Crystal; Symmetry; System; Functional; Remark; Result
BaH2O10V2Zn3; R-3m; antisite vanadium on the Zn sublattice; r2SCAN with HSE06 band edges; By its imaginary polar vibration the perfect crystal would distort at 0 K, and these numbers are for the undistorted form; "transition level above valence band (+3/+2) 1.48 eV; transition level below conduction band (+3/+2) 3.18 eV; transition level above valence band (+2/+1) 2.06 eV; transition level below conduction band (+2/+1) 2.60 eV; transition level above valence band (+1/0) 3.31 eV; transition level below conduction band (+1/0) 1.35 eV"
Bi2Al4O9; Pbam; Si on Al's site, site 4h at 0.15 0.66 0.5; r2SCAN with HSE06 band edges; further charges may be stable; "transition level above valence band (+1/0) 3.48 eV; transition level below conduction band (+1/0) 0.62 eV"
orthorhombic BeN2Si; -; Be self-interstitial; r2SCAN with HSE06 band edges; further charges may be stable; "transition level above valence band (+2/+1) 4.03 eV; transition level below conduction band (+2/+1) 2.47 eV; transition level above valence band (+1/0) 4.63 eV; transition level below conduction band (+1/0) 1.88 eV"
S3Sb4Se3; Pmc21; Sn substituting for Sb, Wyck. 2b, frac. coords. 0.5 0.42 0.94; HSE06 hybrid DFT; further charges may be stable; "transition level above valence band (+1/-1) 0.46 eV; transition level below conduction band (+1/-1) 1.03 eV"
GaLiO6Si2; C2/c; F substituting for O, 8f site at (0.13, 0.26, 0.67); r2SCAN with HSE06 band edges; The perfect crystal gains by a distortion that a defect or a carrier set off in another calculation, so it is probably unstable at 0 K, and these numbers are for the undistorted form; "transition level above valence band (+1/0) 5.15 eV; transition level below conduction band (+1/0) 1.36 eV"
NaLiB2N2H10; P-1; C on N's site, site 2i at 0.49 0.22 0.12; r2SCAN with HSE06 band edges; -; "transition level above valence band (+1/0) 3.23 eV; transition level below conduction band (+1/0) 2.33 eV; transition level above valence band (0/-1) 3.75 eV; transition level below conduction band (0/-1) 1.81 eV"
monoclinic Cu2GeS3; -; antisite Cu on the Ge sublattice; r2SCAN with HSE06 band edges; further charges may be stable; "transition level above valence band (0/-1) 0.23 eV; transition level below conduction band (0/-1) 0.96 eV; transition level above valence band (-1/-2) 0.57 eV; transition level below conduction band (-1/-2) 0.62 eV"
α-quartz O2Si; -; defect pair of B substituting for Si and Zr substituting for Si; HSE06 hybrid DFT; the host may rearrange around B_Si–Zr_Si(+1); "transition level above valence band (+1/0) 0.36 eV; transition level below conduction band (+1/0) 7.42 eV"